[r2SCAN+U] triclinic K4MnMo3O12 (potassium manganese molybdenum oxide) (P1): unit cell volume (Z = 2) = 708.8 Å³
[HSE06] AgCdBr3 (R-3): unit cell volume (hexagonal axes) = 931.5 Å³, number of atoms in the cell = 30, volume per atom = 31.05 Å³
[r2SCAN] Pd5CdP (P4/mmm): volume of the unit cell (7 atoms) = 108.4 Å³, volume per atom = 15.49 Å³
[r2SCAN] tetragonal Rb3NbO4 (rubidium niobium oxide) (I-42m): unit-cell volume (Z = 2) = 390.4 Å³
[r2SCAN] orthorhombic Hf3Zr2Ge3 (hafnium zirconium germanide) (Cmcm): unit cell volume = 618.2 Å³, number of atoms in the cell = 32
[HSE06] monoclinic Ga2In3P4Sb (Cm): cell volume = 502.0 Å³, number of atoms in the cell = 20
[r2SCAN] tetragonal MgZn3Te4 (magnesium zinc telluride) (P-4m2): unit cell volume = 238.6 Å³, number of formula units Z = 1, volume per atom = 29.82 Å³
[OFR2] ScNbV2P2 (I4mm): cell volume = 173.8 Å³, number of atoms in the cell = 12
[r2SCAN] monoclinic AuO4Sb (C2/c): cell volume = 315.4 Å³, number of formula units Z = 4, volume per atom = 13.14 Å³
[AM05] tetragonal intermetallic Li2Au (I4/mcm): cell volume = 209.5 Å³, number of atoms in the cell = 12
[r2SCAN-L] tetragonal FLiPbSe (P4/nmm): conventional cell volume = 152.8 Å³, number of formula units Z = 2, volume per atom = 19.10 Å³
[PBEsol] wurtzite SZn (P63mc): cell volume V (4 atoms) = 76.68 Å³